Simulation summary

MgMnScO4 (space group P2_12_12_1) by r²SCAN+U → volume of the conventional unit cell (56 atoms) 631.7 Å³
Rb2H2S (space group I4/mmm) by r²SCAN → volume of the conventional unit cell 235.3 Å³, number of formula units Z 2
MgZnS2 (space group Pmn21) by r²SCAN → volume of the conventional unit cell 168.6 Å³, number of atoms in the cell 8
ZrMo5C6 (space group P4/mmm) by r²SCAN → volume of the conventional unit cell 129.0 Å³, number of formula units Z 1
GaAl5P3Sb3 (space group Cm) by LDA → volume of the conventional unit cell (Z = 2) 579.8 Å³
RbZr4O2N3 (space group R-3m) by r²SCAN → volume of the conventional unit cell (hexagonal axes, Z = 3) 404.1 Å³
HfRuNiZn (space group Pmmm) by LDA → volume of the conventional unit cell 54.47 Å³, number of atoms in the cell 4
Sr2MgAg (space group P4/mmm) by r²SCAN → volume of the conventional unit cell (Z = 1) 132.4 Å³, volume per atom 33.10 Å³